Calculated properties

[DFT-HSE06] NaLa₂TlSe₃S (C2/m, #12), 42% unlike-species pairs, C2/m ordering: density = 5.303 g/cm³, mean distance to the nearest neighbour = 3.001 Å, lattice constant a = 15.10 Å, lattice constant b = 8.740 Å, lattice constant c = 8.996 Å, β of the conventional cell = 125.2 °